Simulation summary

Compound, Space group, Case, Method, Remark, Result
Ca3AlAs3, P63/m, -, G0W0 from r2SCAN (with r2SCAN's spin-orbit coupling added), -, calculated smallest direct gap from G0W0 with spin-orbit coupling 2.28 eV; calculated energy of the minimum direct gap above Eg in G₀W₀ with SO coupling 0.37 eV
Sn6GePb5, P3m1, -, PBEsol, -, formation energy 0.2 eV per atom
Na2Mn2(C2O4)3·2H2O, P21/c, -, r2SCAN+U+rVV10, -, "O 2p orbital occupancy per atom 4.8; oxygen 2p band centre (filled states only, valence band top at zero) -4.60 eV"
hexagonal TaNbC2, P-6m2, "N atom occupying a C lattice site (next to 3 Nb and 2 Ta), 1 in 16", HSE06, doubtful, DOS within ~0.4 eV of EF 0.322 states/eV per atom
orthorhombic Ba7BiTe5, Cmcm, -, r2SCAN+rVV10, -, net magnetic moment μ 0.1 μB per atom
Na3Au(S2O3)2·2H2O, P21/c, -, r²SCAN, -, formation energy -1.3 eV per atom
Sr2Pt6BAs, I4mm, -, r²SCAN, -, spectral width of the indefinite-permittivity range 0.00 eV; average imaginary part of the interband relative permittivity (800–2500 nm) 31
Ba5Mg4Zn, P4/mmm, -, r²SCAN, -, single-crystal elastic constant C11 27.1 GPa; single-crystal elastic constant C12 11.6 GPa; single-crystal elastic constant C13 13.8 GPa; single-crystal elastic constant C33 26.2 GPa; single-crystal elastic constant C44 17.8 GPa; single-crystal elastic constant C66 17.1 GPa
ZrAuGa, F-43m, +0.75% uniaxial strain along [001], HSE06, -, calculated band gap 0.9 eV
cubic PbTiO3(100)/Bi2GeO5(100), -, -, r2SCAN+rVV10, -, ideal work of separation 1.73 J m⁻²; minimum atom–atom distance between film and substrate 1.98 Å; interfacial dipole shift -0.36 eV
monoclinic BaIn2P2, P21/m, -, HSE06 + spin-orbit coupling, -, intrinsic S at 600 K -330 μV/K; intrinsic S at 900 K -206 μV/K
tetragonal SrMnNiP2, I-4m2, -, r²SCAN, -, Curie point 392 K; mean-field ordering temperature 579 K; θCW 579 K; spin-wave bandwidth 196 meV
ZrVFe, Imma, -, r2SCAN + spin-orbit coupling, -, mL(Zr) with spins along the a direction 0.000 μ_B; orbital magnetic moment of vanadium with spins along c -0.022 μ_B
K2U2ZrS6, C2/m, -, r2SCAN+rVV10, -, formation energy -1.8 eV per atom
orthorhombic Au3Al2, Pnma, -, r²SCAN, -, DOS at EF with SOC 0.21 per eV per atom
rhombohedral Ca4MgZn2, R-3m, -, r²SCAN, -, Zn 3d orbital occupancy per atom 10; mean energy of the filled zinc 3d states measured from the Fermi level -7.11 eV
monoclinic HfZr2Ni3PdAs4, Pm, -, r²SCAN, -, main component Vzz of the EFG tensor at Hf -7.25 ×10²¹ V/m²; η of the EFG at Hf 0.83; Hf NQCC (absolute value) 590 MHz; highest nuclear quadrupole resonance frequency of hafnium 117 MHz
monoclinic K2BeO2, P21/c, -, r²SCAN, -, "root-mean-square displacement of oxygen atoms along a at 298 K 0.125 Å; O rms displacement from equilibrium along b, ⟨u_b²⟩^(1/2), at 298 K 0.148 Å; r.m.s. amplitude of thermal vibration of O along the c-axis at T = 298 K 0.142 Å"
orthorhombic CuMnSnSe4, Imma, Sn-119 Moessbauer spectrometry, r²SCAN, -, isomer shift (IS) at the Sn site relative to CaSnO3 or SnO2 1.62 mm/s; quadrupole splitting ΔEQ of Sn 0.24 mm/s; main component Vzz of the EFG tensor at Sn -2.84 ×10²¹ V/m²; η of the EFG at Sn 0.34
OsFeP4, P2/m, -, PBEsol+U, -, cell volume per atom 13 Å3/atom
monoclinic YTiNbMo2O12, Cm, -, r2SCAN+rVV10, -, calculated band gap 2.8 eV
monoclinic Y2RhZn3, Cm, -, r²SCAN, "metallic, and in good metals electrons carry most of the heat", B/G 3.44; longitudinal sound velocity 4.21 km/s; transverse acoustic velocity 1.93 km/s; average speed of sound 2.17 km/s; ΘD 242 K; minimum lattice contribution to the thermal conductivity 0.63 W/m-K
tetragonal Tl2PbI2Br2, I4/mmm, -, r2SCAN shifted to the HSE06 gap + spin-orbit coupling, -, "calculated optical absorption onset relative to Eg 0.00 eV; photon energy hν at the 10 per micron onset of direct absorption 2.75 eV; linear absorption coefficient (direct transitions, 589 nm) 3.5 per μm; limiting efficiency of a 0.5-micrometre-thick solar cell based on the direct absorption spectrum 29.1 %"
double perovskite Y2NiMnO6, -, at 300 K, r2SCAN+U, -, median free path of the heat carriers 52 nm; median vg of heat-carrying phonons 3.6 km/s; median heat-carrier lifetime 11 ps